DFT results

Cs2NaErCl6 (Fm-3m), point defect Cl_i; r2SCAN+rVV10 with HSE06 band edges; emission FWHM at 300 K for electron capture in charge state 0 0.59 eV
Co2Ag2Cu, (001) film, about 11 Å thick (on the ordered crystal's own axes), with Ni for the outermost Ag; r²SCAN; magnetic moment per atom 0.9 μB per atom